r²SCAN+D3(BJ)-ATM predicts that ZrWSn₂Se₆S₂ [C2/m] has a formation energy from the elements of -0.68 eV per atom.
r²SCAN+SOC predicts that holes in Li₂AlO(BO₃) [P2₁/c] (remark: The holes are so heavy that they may hop rather than move in bands, which the calculation assumes) has a Seebeck coefficient S at T = 900 K and doping concentration 1e+18 cm⁻³ of 841 μV/K, a Seebeck coefficient S at T = 900 K and doping concentration 1e+19 cm⁻³ of 642 μV/K, a Seebeck coefficient S at T = 900 K and doping concentration 1e+20 cm⁻³ of 444 μV/K and a Seebeck coefficient S at T = 900 K and doping concentration 1e+21 cm⁻³ of 243 μV/K.
r²SCAN+rVV10 predicts that C₄H₄O₂ [P-1] has a me* of 5.10 m_0.
r²SCAN+rVV10 gives RbH2PO2 [Pnma] a formation energy from the elements of -1.46 eV per atom.
HSE06 gives holes in PrP [Fm-3m] a (PF/τ)_max (300 K) of 3.6 ×10¹⁰ W/(m K² s), a (PF/τ)_max (600 K) of 15 ×10¹⁰ W/(m K² s) and a (PF/τ)_max (900 K) of 33 ×10¹⁰ W/(m K² s).
HSE06+SOC predicts that holes in MgPtO3 [R3c] has a Seebeck coefficient S at T = 300 K and doping concentration 1e+18 cm⁻³ of 690 μV/K, a Seebeck coefficient S at T = 300 K and doping concentration 1e+19 cm⁻³ of 492 μV/K, a Seebeck coefficient S at T = 300 K and doping concentration 1e+20 cm⁻³ of 296 μV/K and a Seebeck coefficient S at T = 300 K and doping concentration 1e+21 cm⁻³ of 121 μV/K.
r2SCAN predicts that TaNb2Ge6 [C222] has an electronic density of states N(EF) with SO coupling of 0.43 per eV per atom.
r2SCAN gives Na₂Pt₃In [R-3m] an ε2^inter(0.5 eV) of 34, an ε2^inter(0.75 eV) of 36, an ε2^inter(1 eV) of 24, an ε2^inter(1.25 eV) of 32, an ε2^inter(1.5 eV) of 31 and an ε2^inter(2 eV) of 15.
r2SCAN gives MgZrPd₂Ga₂ [P-3m1] a DOS at the Fermi level of 0.53 per eV per atom.
r²SCAN+rVV10 gives BaSrMnSe3 [Cmcm] a splitting between the top valence band and the next same-spin band of 0.00 eV.
PBEsol gives Ba₃NiRu₂Ir₃As₆ [F222] a near-Fermi-level density of states (DOS, window half-width ≈ 0.4 eV) of 0.579 states/eV per atom.
r²SCAN+rVV10 predicts that NaCl (100) on top of DyCl₃ (001) has a work of interfacial separation of 0.143 J/m2, a minimum distance across the interface d_min of 3.13 Å and an interface dipole of 0.0364 eV.
HSE06 predicts that Mo replacing Sc (MoSc) (11-fold site) in Sc₆RuTe₂ [P31m] (1 in 18) (remark: doubtful: the cells may differ in a second way, such as a distortion that only some of them made, so their differences needn't come from the stated change) has a ΔE_sub of 1.99 eV.
r²SCAN+rVV10 gives Nb₃IBr₇ [P3m1] a magnetization M of 0.00 μB per atom.
r²SCAN+rVV10 gives AmI₂ [P2₁/c] (at 300 K) a lattice contribution to the thermal conductivity of 0.64 W/mK, a κL (isotopically pure) of 0.64 W/mK, a phonon thermal conductivity for a grain size of 100 nm of 0.52 W/mK, a lattice thermal diffusivity of 0.61 mm²/s, a volumetric heat capacity at constant volume of 1.05 MJ/(m³ K) and an anharmonic phonon linewidth as a percentage of phonon frequency (weighted by heat capacity) of 3.4.
r2SCAN gives the vacancy–C complex (VB–CN) in h-BN [P6₃/mmc] (remark: C_N–v_B(-3) may not be converged; C_N–v_B can rearrange into a lower defect) a (3-/2-) level relative to the valence band maximum of 4.52 eV.
r²SCAN with HSE06 band edges predicts that ZnO (0001) covered by ScSe (remark: this method failed its lab check) has an n-type barrier height of -0.18 eV and a p-type barrier height of 2.68 eV.
r2SCAN gives La3Mg [I4/mmm] an average Bader volume of La of 35.0 Å³ and an average Bader volume of Mg of 29.1 Å³.
r2SCAN gives LiB₁₃C₂ [Imma] an average Bader charge of Li of 0.91 e, an average Bader charge of B of 0.34 e and an average Bader charge of C of -2.64 e.
r²SCAN and r²SCAN+rVV10 predicts that GeNF [Cmc2₁] has an index of refraction for a-polarized light of 1.933, an index of refraction for b-polarized light of 1.650 and a nc of 1.914.
r²SCAN+rVV10 predicts that Ti₃PtP₂ [Pmma] has an average volume per atom of 15.7 Å³ per atom.
r2SCAN gives Cs2SrTe2 [Ibam] a formation energy from the elements of -1.49 eV per atom.
r2SCAN predicts that chalcopyrite TlCuS2 [I-42d] has a phonon free energy Fph(50 K) of 30 meV atom⁻¹, a phonon free energy Fph(100 K) of 25 meV atom⁻¹, a phonon free energy Fph(200 K) of 2 meV atom⁻¹, a phonon free energy Fph(298 K) of -30 meV atom⁻¹, a phonon free energy Fph(600 K) of -174 meV atom⁻¹ and a phonon free energy Fph(1000 K) of -423 meV atom⁻¹.
PET-OMat-S (machine-learned potential) gives Ag₄AlGa [P321] a vt (polycrystal) of 1.906 km s⁻¹ and an elastic-constant Debye temperature TD of 247.2 K.
r2SCAN gives Y3RhAg2 [Cmmm] an unscreened free-electron (Drude) plasma energy of 4.57 eV, a minimum unscreened plasma energy over polarizations of 4.27 eV, a lowest volume plasmon energy Ep of 11.56 eV, a −ε1/ε2 at 633 nm of 0.53, a total solar absorptance of an opaque surface of 40 % and a light transmittance τv of a 10 nm layer of 49 %.
r²SCAN+rVV10 predicts that MgTeO₃·6H₂O [R3] has a G of 13.1 GPa, a Young's modulus of 35.2 GPa, a transverse contraction ratio of 0.34, a mass per unit volume of 2.53 g/cm³, a bulk modulus under hydrostatic loading of 34.6 GPa and an A^U of 1.3.
r2SCAN gives Ga₃O₄ [C2/m] a formation energy from the elements of -1.97 eV per atom.
G0W0@HSE06 with spin-orbit coupling gives SrNb₂O₄ [Pbcm] (start: HSE06) a theoretical bandgap of 2.09 eV.
r²SCAN with HSE06 band edges predicts that the N self-interstitial (Nᵢ) in ScWN₃ [P2₁/m] (remark: further charges may be stable) has a ZPL position for electron capture by a center of charge +3 of 1.47 eV, an E_rel (e⁻ capture at q = +3) of 0.77 eV, a mean energy of the phonons coupled to electron capture by a center of charge +3 of 76 meV, a lower bound on the Huang–Rhys factor S for electron capture in charge state +3 of 10.1, a classical energy barrier to non-radiative electron capture by the defect in charge state +3 of 0.16 eV and an emission peak energy for radiative electron capture in charge state +3 of 0.70 eV.
r2SCAN predicts that Hf₄BiSbP₂ [P-6m2] has an average Bader charge of Hf of 1.61 e, an average Bader charge of Bi of -1.18 e, an average Bader charge of Sb of -1.29 e and an average Bader charge of P of -1.98 e.
r²SCAN+rVV10 predicts that C₂₄H₃₀CdN₄O₁₀S₂ [C2] has an exfoliation energy of 12.9 meV/Å², an E_exf per atom of 9 meV atom⁻¹, an ionization potential of the 2D sheet of 6.41 eV, a monolayer EA of 2.09 eV and a layer thickness between outermost atomic planes of 14.53 Å.
r2SCAN predicts that Sc₂HfGaC [P4/mmm] has a G of 100 GPa, a Young's modulus of 237 GPa, a transverse contraction ratio of 0.18, a mass per unit volume of 6.63 g/cm³, a bulk modulus under hydrostatic loading of 123 GPa and an A^U of 0.17.